Calculated properties

Mo2Mn2CrFe in C2/m, no. 12 was studied in r²SCAN, where its unit cell volume (Z = 2) equals 146.5 Å³ and its volume per atom equals 12.21 Å³.
Within r2SCAN+rVV10, RbPN2 in I-42d is found to have a unit cell volume of 208.0 Å³, a number of formula units Z of 4 and a volume per atom of 13.00 Å³.